Computed values

Within r²SCAN, Cu4HfO4 in Immm, No. 71 is found to have a unit cell volume (18 atoms) of 240.1 Å³.

RbBaTeF in P4/nmm, No. 129 was studied in HSE, where its unit cell volume (Z = 2) equals 260.6 Å³.

Within r²SCAN, MgMn2GaGe2 in P4mm, No. 99 is found to have a unit cell volume of 101.8 Å³, a number of formula units Z of 1 and a volume per atom of 16.97 Å³.

KURuO6 in F-43m was studied in r2SCAN+U, where its unit cell volume equals 516.2 Å³ and its number of atoms in the cell equals 36.

Within DFT-LDA, B2 TiRu in Pm-3m is found to have a unit cell volume of 27.79 Å³ and a number of atoms in the cell of 2.

Within r²SCAN, CaPt2ZnGa in I-4m2 is found to have a unit cell volume of 187.2 Å³ and a number of atoms in the cell of 10.

P2S2BrCl in Pmn21, No. 31 was studied in r2SCAN+D4, where its unit cell volume (12 atoms) equals 339.8 Å³.

Within SevenNet-l3i5 (machine-learned potential), In5SbAs4 in Cm is found to have a unit cell volume of 618.5 Å³, a number of formula units Z of 2 and a volume per atom of 30.93 Å³.

BaCaBiF in P4/nmm, No. 129 was studied in r²SCAN, where its unit cell volume equals 244.9 Å³, its number of atoms in the cell equals 8 and its volume per atom equals 30.62 Å³.

LaIn2Bi3 in Cmmm, No. 65 was studied in r2SCAN+rVV10, where its unit cell volume equals 727.4 Å³ and its number of formula units Z equals 4.

Au2CuIn2 in C2/m, No. 12 was studied in GGA-PBEsol, where its unit cell volume (10 atoms) equals 180.6 Å³.

Within r2SCAN+rVV10, V6Mo5In in Immm is found to have a unit cell volume of 350.1 Å³ and a number of atoms in the cell of 24.